Computed values

* MnFeB3 (space group Cmcm, orthorhombic): DFT (r2SCAN) ΔE_hull 31 meV per atom, cohesive energy 5.58 eV per atom, D(EF) 0.25 per eV per atom, band-structure Sommerfeld coefficient γ_band 2.95 mJ/(mol K²), density 6.04 g/cm3
* WTa2VC3 (space group R3m, rhombohedral): PBEsol+DMFT Sommerfeld constant 7.448 mJ/(mol K²)
* body-centered cubic rubidium: DFT (r2SCAN) electron-phonon interaction constant λel-ph 0.10, Tc 0.00 K, anisotropic superconducting transition temperature 0.00 K, γ (with electron-phonon mass enhancement) 2.2 mJ/(K² mol of formula units), density of states at the Fermi level for both spins 0.85 per eV per atom, plasma energy ħω_p 3.8 eV [experimental value: Sommerfeld coefficient 2.37 mJ/(mol K²) (reanalysis of earlier heat-capacity data, chosen to remove low-T singularity, low-temperature calorimetry), plasma energy 3.65 eV (from optical plasma edge, core polarisation neglected)]
* La10Ga5Cl4 (space group I4/mcm, tetragonal): r²SCAN+rVV10 ΔE_hull 0.0 meV per atom, cohesive energy 4.56 eV per atom, D(EF) 0.51 per eV per atom, band-structure Sommerfeld coefficient γ_band 22.6 mJ/(mol K²), density 6.06 g/cm3
* amorphous Ni54N27Zr19: DFT (r2SCAN) (remark: a learned potential made the glass; the alloy has partly unmixed) total DOS at the Fermi level 0.71 per eV per atom, Sommerfeld parameter γ without mass enhancement 2.0 ×10⁻⁴ k_B/K per atom
* barium monoxide (BaO) (space group P6_3/mmc, hexagonal): r²SCAN+rVV10 entropy of lattice vibrations at 50 K 9.4 J/(mol K), entropy of lattice vibrations at 100 K 25.6 J/(mol K), entropy of lattice vibrations at 200 K 51.2 J/(mol K), entropy of lattice vibrations at 298 K 69.0 J/(mol K), entropy of lattice vibrations at 600 K 102.4 J/(mol K), entropy of lattice vibrations at 1000 K 127.6 J/(mol K) [experimental value: BaO (Fm-3m): standard entropy 70.42 J/(mol K) (298 K)]
* rubidium guanidinate (CH4N3Rb) (space group Pnma, orthorhombic): r²SCAN+rVV10 entropy of lattice vibrations at 50 K 18.0 J/(mol K), entropy of lattice vibrations at 100 K 48.6 J/(mol K), entropy of lattice vibrations at 200 K 94.5 J/(mol K), entropy of lattice vibrations at 298 K 130.5 J/(mol K), entropy of lattice vibrations at 600 K 216.9 J/(mol K), entropy of lattice vibrations at 1000 K 300.6 J/(mol K)
* EuRu4P12 (space group Im-3): DFT (r2SCAN) ΔE_hull 0.0 meV per atom, cohesive energy 4.72 eV per atom, D(EF) 0.20 per eV per atom, band-structure Sommerfeld coefficient γ_band 8.2 mJ/(mol K²), density 5.87 g/cm3
* PS2F (space group Pnna): r²SCAN+rVV10 entropy of lattice vibrations at 50 K 12.8 J/(mol K), entropy of lattice vibrations at 100 K 31.6 J/(mol K), entropy of lattice vibrations at 200 K 67.6 J/(mol K), entropy of lattice vibrations at 298 K 96.8 J/(mol K), entropy of lattice vibrations at 600 K 158.0 J/(mol K), entropy of lattice vibrations at 1000 K 206.8 J/(mol K)
* Zr2Si2SeS (space group P4mm, tetragonal): DFT (r2SCAN) directionally averaged linear coefficient of thermal expansion (CTE) at room temperature 10.87 10⁻⁶/K, mode-averaged Grüneisen parameter at room temperature 1.107, heat capacity at constant pressure (300 K) 135.24 J/(mol K), entropy at 298.15 K 151.14 J/(mol K)
* LiPrSn (space group P63mc): DFT (r2SCAN) entropy of lattice vibrations at 50 K 16.2 J/(mol K), entropy of lattice vibrations at 100 K 44.1 J/(mol K), entropy of lattice vibrations at 200 K 83.7 J/(mol K), entropy of lattice vibrations at 298 K 110.4 J/(mol K), entropy of lattice vibrations at 600 K 160.5 J/(mol K), entropy of lattice vibrations at 1000 K 198.3 J/(mol K)
* Ti2TeSe (space group P21/c): DFT (r2SCAN) ΔE_hull 38 meV per atom, cohesive energy 4.55 eV per atom, D(EF) 0.56 per eV per atom, band-structure Sommerfeld coefficient γ_band 5.32 mJ/(mol K²), density 6.21 g/cm3, formation energy with SOC -1.008 eV per atom
* Ba2Ga3Bi2 (space group C2/m, monoclinic): r²SCAN+rVV10 ΔE_hull 88 meV per atom, cohesive energy 3.29 eV per atom, D(EF) 0.32 per eV per atom, band-structure Sommerfeld coefficient γ_band 5.32 mJ/(mol K²), density 6.88 g/cm3, formation energy with SOC -0.614 eV per atom
* a-(SnO2)0.52(ZnO)0.35(WO3)0.13: r²SCAN+rVV10 (remark: a learned potential made the glass) phonon entropy at room temperature 2.51 k_B per atom, zero point energy EZP 67.1 meV per atom
* Ca2CoPtO6 (space group P-1, triclinic): r²SCAN+U ΔE_hull 98 meV per atom, D(EF) 0.52 per eV per atom, band-structure Sommerfeld coefficient γ_band 12.1 mJ/(mol K²), density 6.28 g/cm3, formation energy with SOC -1.873 eV per atom
* YZrAu6 (space group Pmm2, orthorhombic): DFT (r2SCAN) ΔE_hull 0.0 meV per atom, cohesive energy 4.45 eV per atom, D(EF) 0.39 per eV per atom, band-structure Sommerfeld coefficient γ_band 7.28 mJ/(mol K²), density 14.87 g/cm3, formation energy with SOC -0.668 eV per atom
* RbTl2CeI8 (space group P-1, triclinic): r²SCAN+rVV10 ΔE_hull 50 meV per atom, cohesive energy 2.86 eV per atom, D(EF) 0.34 per eV per atom, band-structure Sommerfeld coefficient γ_band 9.6 mJ/(mol K²), density 5.50 g/cm3, formation energy with SOC -1.033 eV per atom
* Zr3TcHg2 (space group P4/mmm): DFT (r2SCAN) ΔE_hull 0.0 meV per atom, cohesive energy 4.38 eV per atom, D(EF) 0.68 per eV per atom, band-structure Sommerfeld coefficient γ_band 9.66 mJ/(mol K²), density 10.54 g/cm3, formation energy with SOC -0.382 eV per atom
* Ca2YGa6 (space group P6/mmm, hexagonal): DFT (r2SCAN) ΔE_hull 23 meV per atom, cohesive energy 3.45 eV per atom, D(EF) 0.32 per eV per atom, band-structure Sommerfeld coefficient γ_band 6.84 mJ/(mol K²), density 4.91 g/cm3
* Ba3GdInS6 (space group R-3c, rhombohedral): r²SCAN+rVV10 entropy of lattice vibrations at 50 K 48 J/(mol K), entropy of lattice vibrations at 100 K 142 J/(mol K), entropy of lattice vibrations at 200 K 292 J/(mol K), entropy of lattice vibrations at 298 K 392 J/(mol K), entropy of lattice vibrations at 600 K 578 J/(mol K), entropy of lattice vibrations at 1000 K 716 J/(mol K)
* BeCu4S5 (space group R3m, rhombohedral), -0.5% isotropic strain within the (11-20) plane: PBEsol+DMFT Sommerfeld constant 14.81 mJ/(mol K²)
* VCrNi10 (space group C2/m, monoclinic): PBEsol+DMFT Sommerfeld constant 68.38 mJ/(mol K²)
* Ag2SnSb (space group C2/m, monoclinic): DFT (r2SCAN) ΔE_hull 155 meV per atom, cohesive energy 2.74 eV per atom, D(EF) 0.31 per eV per atom, band-structure Sommerfeld coefficient γ_band 2.96 mJ/(mol K²), density 8.29 g/cm3, formation energy with SOC 0.148 eV per atom
* Rh4Co (001) surface (space group C2/m, monoclinic), slab thickness = 5.6 Å: PBEsol+DMFT Sommerfeld constant 50.20 mJ/(mol K²)